Computed values

Compound  Space group  Method  Remark  Magnetic moment [μB per formula unit]
hafnium selenide (Hf2Se)  P63/mmc, hexagonal  r²SCAN  -  0.00
LuIrTeO6  P312, trigonal  HSE06  -  0.00
Cd2ZnSe2S  Imm2, orthorhombic  HSE06  -  0.00
rubidium copper mercury fluoride (Rb3CuHg2F9)  C2/m, monoclinic  r2SCAN+U  -  0.00
NiPdO4  P2/c  r2SCAN+rVV10  -  0.00
intermetallic MnRhCoAl  P-42m, tetragonal  r²SCAN  another spin order may be lower  4.52
CeCo3B2  P6/mmm  MS2  -  0.1
RbFeIrAs2  I-4m2  HSEsol  doubtful: it relaxed to a cell whose proportions differ from the given one's by over 8%; other calculations of this phase find no net moment  2.66
LaMnO3  Pm-3m  GGA-PBE  -  3.63
ruthenium oxide (RuO2)  P42/mnm, tetragonal  r²SCAN  -  0.00
CdI2-type VI2  -  PBEsol+SOC  other calculations of this phase find no net moment  3.00
calcium gallium nitride (Ca3GaN3)  Cm, monoclinic  r²SCAN  -  0.00
tantalum ruthenium boride (TaRuB)  Pmma, orthorhombic  GGA-PBE  -  0.00
iron gallium antimonide (FeGaSb2)  I-42d, tetragonal  r²SCAN  -  0.00
barium tantalum selenide (BaTaSe3)  P63/mmc, hexagonal  GGA-PBE  -  0.00
intermetallic ZrMoMn  Imma, orthorhombic  r²SCAN  -  0.00
gadolinium niobium boride (GdNbB4)  P6/mmm, hexagonal  r²SCAN  -  7.0
K2Sc2Se3S  Pm, monoclinic  r2SCAN+rVV10  -  0.00
neptunium antimonide (NpSb2)  P4/nmm, tetragonal  LDA+SOC  not the ground state  2.64
potassium manganese telluride (K2MnTe2)  I-42d, tetragonal  r2SCAN+rVV10  -  0.00
Co7Si12O24Cl14  P-3, trigonal  r2SCAN+U+rVV10  the magnetic order is undecided  21.00
lithium lead zinc sulfide (Li2PbZnS4)  I-4, tetragonal  r2SCAN+rVV10  -  0.00
Pt11In5  P2/m  r²SCAN  -  0.00
lead titanium manganese oxide (Pb2TiMnO6)  P4/mmm, tetragonal  r²SCAN  another spin order may be lower  3.04
L21 GdAu2In  -  r²SCAN  -  0.00
ScZrGe4  Amm2  r²SCAN  -  0.00
lithium zinc tin selenide (Li2ZnSnSe4)  Pc, monoclinic  HSEsol  -  0.00
RbCr2H5S  Amm2, orthorhombic  r²SCAN  -  0.00
ZrAu2  I4/mmm  vdW-DF-cx  -  0.00
intermetallic NbPtBe  Pnma, orthorhombic  r²SCAN  -  0.00
Ti3Ru2CuSb3  Imm2  r²SCAN  -  0.00
indium gallium oxide (In4Ga2O9)  Cmcm, orthorhombic  HSE06  -  0.00